{"compound": "hexagonal AuGaS2", "space_group": "P-6m2", "method": "PBE+D3(BJ)", "cell volume V (12 atoms) [Å³]": 275.0}
{"compound": "orthorhombic WMoRu3Ag3", "space_group": "Amm2", "method": "DFT (PBEsol)", "cell volume V [Å³]": 239.9, "number of atoms in the cell": 16}
{"compound": "rhombohedral AgCu2Al2", "space_group": "R3m", "method": "DFT (PBEsol)", "cell volume V (hexagonal axes) [Å³]": 211.0, "number of atoms in the cell": 15}
{"compound": "hexagonal TaReS4", "space_group": "P-6m2", "method": "rVV10", "cell volume V (6 atoms) [Å³]": 115.4, "volume per atom [Å³]": 19.24}
{"compound": "orthorhombic Ba2Lu2O5", "space_group": "Ima2", "method": "r2SCAN meta-GGA", "cell volume V (36 atoms) [Å³]": 644.0}
{"compound": "Ga2O3", "space_group": "P-4m2", "method": "DFT (PBEsol)", "cell volume V [Å³]": 56.30, "number of formula units Z": 1, "volume per atom [Å³]": 11.26}
{"compound": "tetragonal La2InTe", "space_group": "P4/mmm", "method": "DFT (PBEsol)", "cell volume V (4 atoms) [Å³]": 132.8, "volume per atom [Å³]": 33.21}
{"compound": "cubic ordered CaSe0.25S0.75", "space_group": "Pm-3m", "method": "HSE06 hybrid DFT", "cell volume V (8 atoms) [Å³]": 191.2}
{"compound": "Y4Pt4Ga", "space_group": "C2/m", "method": "DFT-LDA", "cell volume V (Z = 2) [Å³]": 369.9}
{"compound": "CsNaS", "space_group": "P4/nmm", "method": "r²SCAN+rVV10", "cell volume V [Å³]": 176.9, "number of formula units Z": 2, "volume per atom [Å³]": 29.48}
{"compound": "CdSnAs2", "space_group": "Amm2", "method": "r2SCAN meta-GGA", "cell volume V (Z = 8) [Å³]": 918.8}
{"compound": "orthorhombic CoAg3", "space_group": "Cmmm", "method": "DFT (PBEsol)", "cell volume V [Å³]": 122.6, "number of atoms in the cell": 8, "volume per atom [Å³]": 15.32}
{"compound": "orthorhombic BaZn2", "space_group": "Imma", "method": "DFT (PBEsol)", "cell volume V (12 atoms) [Å³]": 292.4}
{"compound": "orthorhombic CuGe4P3", "space_group": "Pmm2", "method": "r2SCAN meta-GGA", "cell volume V [Å³]": 160.3, "number of formula units Z": 1}
{"compound": "KRb3Ni2O4", "space_group": "Amm2", "method": "DFT (PBE)", "cell volume V [Å³]": 460.7, "number of formula units Z": 2}
{"compound": "orthorhombic KMg3ZnPAs2", "space_group": "Pmm2", "method": "DFT (PBEsol)", "cell volume V (8 atoms) [Å³]": 185.5, "volume per atom [Å³]": 23.19}
{"compound": "monoclinic SrSc2O4", "space_group": "C2/m", "method": "r²SCAN+D3(BJ)", "cell volume V (28 atoms) [Å³]": 389.9}
{"compound": "monoclinic SnPbYI7", "space_group": "Cm", "method": "rev-vdW-DF2", "cell volume V (20 atoms) [Å³]": 827.7}
{"compound": "monoclinic Fe3Pd3PtNi2", "space_group": "Cm", "method": "r2SCAN meta-GGA", "cell volume V (18 atoms) [Å³]": 238.6, "volume per atom [Å³]": 13.25}
{"compound": "orthorhombic ordered Sn0.5Ge0.5O2", "space_group": "Pnc2", "method": "SevenNet-0 (machine-learned potential)", "cell volume V (12 atoms) [Å³]": 131.5, "volume per atom [Å³]": 10.96}
{"compound": "orthorhombic Cd3Hg2SeS4", "space_group": "Imm2", "method": "DFT (PBEsol)", "cell volume V [Å³]": 514.7, "number of formula units Z": 2}
{"compound": "C2H3O2Br", "space_group": "P21", "method": "r²SCAN+D4", "cell volume V (Z = 2) [Å³]": 223.2, "volume per atom [Å³]": 13.95}
{"compound": "tetragonal TbFe10Ge2", "space_group": "P4/nmm", "method": "DFT (PBE)", "cell volume V (26 atoms) [Å³]": 342.4}
{"compound": "LaCu2Au4", "space_group": "Pnma", "method": "r2SCAN meta-GGA", "cell volume V (28 atoms) [Å³]": 513.2, "volume per atom [Å³]": 18.33}
{"compound": "rock-salt LiBr", "space_group": "Fm-3m", "method": "vdW-DF-cx", "cell volume V [Å³]": 161.8, "number of atoms in the cell": 8}
{"compound": "monoclinic ordered PdGe0.25Si0.75", "space_group": "Pm", "method": "DFT (PBE)", "cell volume V [Å³]": 123.5, "number of atoms in the cell": 8}
{"compound": "monoclinic C2I4O2Pt2", "space_group": "C2/c", "method": "rVV10", "cell volume V [Å³]": 1130, "number of formula units Z": 4, "volume per atom [Å³]": 28.26}
{"compound": "TaNbN2", "space_group": "P3m1", "method": "DFT (PBE)", "cell volume V [Å³]": 105.5, "number of formula units Z": 2}
{"compound": "tetragonal Ag2CdS2", "space_group": "I-42d", "method": "r²SCAN+rVV10", "cell volume V (Z = 4) [Å³]": 480.6}
{"compound": "rhombohedral Li2AgIn2", "space_group": "R3m", "method": "PET-MAD-S 1.6 (machine-learned potential)", "cell volume V (hexagonal axes, Z = 3) [Å³]": 283.6, "volume per atom [Å³]": 18.90}
{"compound": "chalcopyrite CuBS2", "method": "r2SCAN meta-GGA", "cell volume V [Å³]": 224.8, "number of formula units Z": 4, "volume per atom [Å³]": 14.05}
{"compound": "Cs2Mn(SO4)F3", "space_group": "P21/c", "method": "r²SCAN+U", "cell volume V [Å³]": 798.6, "number of atoms in the cell": 44}